At the LDA level, CSi in R-3m, #166 shows a unit cell volume (hexagonal axes) of 129.4 Å³, a number of atoms in the cell of 12 and a volume per atom of 10.78 Å³.
At the r2SCAN level, Gd2O3 in C2/m, #12 shows a unit cell volume of 1012 Å³ and a number of atoms in the cell of 70.
At the PBEsol level, BiLu2NbO8 in C2, #5 shows a unit cell volume of 291.1 Å³ and a number of atoms in the cell of 24.
According to r2SCAN, PtAuBi in F-43m has a unit cell volume (12 atoms) of 271.2 Å³.
At the r2SCAN+rVV10 level, As2CsNaSn in I-4m2, #119 shows a unit cell volume of 299.5 Å³ and a number of atoms in the cell of 10.
At the PBE+U level, Cr2Na4O12Ti3 in P1, #1 shows a unit cell volume of 238.6 Å³, a number of formula units Z of 1 and a volume per atom of 11.36 Å³.
At the r2SCAN level, wurtzite-derived Mg2SbN3 in Cmc21 shows a unit cell volume (Z = 4) of 324.0 Å³.
According to PET-MAD-S 1.6 (machine-learned potential), SnSi5 in I-4m2 has a unit cell volume (12 atoms) of 267.9 Å³.
According to PET-OMat-S (machine-learned potential), Ge3Nb3Ti2 in P63/mcm, #193 has a unit cell volume of 262.7 Å³ and a number of atoms in the cell of 16.
At the PBEsol level, LaNbO8Si2 in I-4m2, #119 shows a unit cell volume (24 atoms) of 286.4 Å³.
According to PBEsol, La3Pd4Cu4 in Immm has a unit cell volume (Z = 2) of 414.2 Å³.
At the r2SCAN level, KGd(CO3)2 in Pmc21 shows a unit cell volume (20 atoms) of 252.6 Å³ and a volume per atom of 12.63 Å³.
At the PET-OMat-S+D3(BJ) (machine-learned potential) level, BrIIn2S2 in Pmm2, #25 shows a unit cell volume of 170.3 Å³ and a number of formula units Z of 1.
At the r2SCAN level, NiAs-type PtSb in P63/mmc shows a unit cell volume of 83.51 Å³ and a number of formula units Z of 2.
According to PBEsol, β-SrSi2 in I41/amd has a unit cell volume of 265.9 Å³ and a number of formula units Z of 4.
At the PET-OMat-S (machine-learned potential) level, AuNbTaTi in P4mm, #99 shows a unit cell volume of 70.86 Å³, a number of formula units Z of 1 and a volume per atom of 17.71 Å³.